Calculated properties

Within DFT (LDA), NaC (I41/acd) is found to have a unit cell volume (Z = 16) of 530.2 Å³. Within DFT-PBEsol, AgAlSe2O8 (C2/m) is found to have a unit cell volume of 315.6 Å³ and a number of formula units Z of 2. normal spinel magnesium orthostannate (Fd-3m) was studied in DFT-PBEsol, where its unit-cell volume equals 632.1 Å³, its number of atoms in the cell equals 56 and its volume per atom equals 11.29 Å³. HfTiC2 (Pmmn) was studied in PET-OMAD-S (machine-learned potential), where its unit cell volume equals 88.97 Å³ and its number of formula units Z equals 2. Within DFT (LDA), Mg4SSe3 (P-6m2) is found to have a conventional cell volume (8 atoms) of 187.0 Å³. Within mBEEF, BaAu2GaGe (I-4m2) is found to have a unit-cell volume (10 atoms) of 228.1 Å³. Na2MnNiO4 (I-4m2) was studied in DFT-PBEsol, where its volume of the unit cell equals 156.6 Å³ and its number of formula units Z equals 2. Li4FeF7 (F-43m) was studied in r2SCAN+U, where its conventional cell volume (Z = 4) equals 566.9 Å³. TiPt12In3 (P4/mmm) was studied in DFT (r2SCAN), where its unit cell volume equals 254.1 Å³ and its number of formula units Z equals 1. ordered K0.25Li0.75F (Pm-3m) was studied in DFT (r2SCAN), where its unit cell volume (8 atoms) equals 98.73 Å³ and its volume per atom equals 12.34 Å³. Sr2CuCl4I2 (I4/mmm) was studied in DFT (r2SCAN) (remark: doubtful), where its volume of the unit cell (18 atoms) equals 595.6 Å³. Within DFT-PBEsol, In6AlAs6Sb (R3m) is found to have a cell volume V (hexagonal axes, 42 atoms) of 1187 Å³ and a volume per atom of 28.26 Å³. Within DFT (r2SCAN), SrPt3B2 (P6/mmm) is found to have a cell volume V (Z = 1) of 86.88 Å³ and a volume per atom of 14.48 Å³. Within DFT (r2SCAN), Li3Rh3O8 (R-3m) is found to have a volume of the conventional unit cell (hexagonal axes, 42 atoms) of 446.5 Å³. Within MACE-MPA-0 (machine-learned potential), Zr2RuSi2 (Immm) is found to have a cell volume V of 169.8 Å³ and a number of formula units Z of 2. rock-salt hafnium nitride (Fm-3m) was studied in DFT (LDA), where its volume of the conventional unit cell (Z = 4) equals 89.16 Å³.